Calculated properties

Crystal & Space group & Method & Result \\
\hline
LaNbRh$_2$Bi$_2$ & Pmn2$_1$, orthorhombic & r²SCAN shifted to the HSE06 gap & refractive index at 589 nm (along a) 5.90; refractive index at 589 nm (along b) 6.28; refractive index at 589 nm (along c) 5.82 \\
Ba$_2$Pd(AsO$_4$)$_2$ & C2/m, monoclinic & r²SCAN shifted to the HSE06 gap & refractive index at 589 nm (at 4° from c) 1.72; refractive index at 589 nm (along b) 1.78; refractive index at 589 nm (nearly perpendicular to the bc plane) 1.81 \\
C5H4AgF3N2O3S & C2/c & r²SCAN+rVV10 shifted to the HSE06 gap & refractive index at 589 nm (at 16° from a) 1.60; refractive index at 589 nm (along b) 1.71; refractive index at 589 nm (at 14° from c) 1.79 \\
Pb3(AsO4)Br3 & R3m & r²SCAN shifted to the HSE06 gap with spin–orbit coupling & refractive index at 589 nm (across c) 2.18; refractive index at 589 nm (along c) 2.04 \\
Ag$_7$NbS$_6$ & Pc, monoclinic & r²SCAN shifted to the HSE06 gap & refractive index at 589 nm (along b) 3.16; refractive index at 589 nm (nearly perpendicular to the bc plane) 3.20; refractive index at 589 nm (at 6° from c) 3.22 \\
C$_8$H$_7$BrN$_4$ & Pca2$_1$, orthorhombic & r²SCAN+rVV10 shifted to the HSE06 gap & refractive index at 589 nm (along a) 1.90; refractive index at 589 nm (along b) 1.60; refractive index at 589 nm (along c) 2.11 \\
YTa$_3$O$_9$ & P1, triclinic & r²SCAN shifted to the HSE06 gap & refractive index at 589 nm (at 46° from b) 2.11; refractive index at 589 nm (at 22° from a) 2.12; refractive index at 589 nm (at 17° from c) 2.13 \\
Y(SeO$_3$)$_2$ & P2$_1$/c, monoclinic & r²SCAN shifted to the HSE06 gap & refractive index at 589 nm (perpendicular to the ab plane) 0.37; refractive index at 589 nm (along a) 1.75; refractive index at 589 nm (along b) 1.86 \\
Ba$_2$Ca$_2$BiPO & I4mm, tetragonal & r²SCAN shifted to the HSE06 gap with spin–orbit coupling & refractive index at 589 nm (across c) 3.24; refractive index at 589 nm (along c) 3.26 \\
C$_{10}$H$_8$O$_3$ & P$\bar{1}$, triclinic & r²SCAN+rVV10 shifted to the HSE06 gap & refractive index at 589 nm (at 35° from c) 1.53; refractive index at 589 nm (at 45° from a) 1.98; refractive index at 589 nm (at 41° from b) 2.09 \\
C$_{30}$H$_{41}$KO$_6$Si & R3m, rhombohedral & r²SCAN+rVV10 shifted to the HSE06 gap & refractive index at 589 nm (across c) 1.63; refractive index at 589 nm (along c) 1.71 \\
K$_3$YSc$_2$Se$_6$ & C2/m, monoclinic & r²SCAN+rVV10 shifted to the HSE06 gap & refractive index at 589 nm (perpendicular to the ab plane) 2.38; refractive index at 589 nm (along b) 2.61; refractive index at 589 nm (along a) 2.61 \\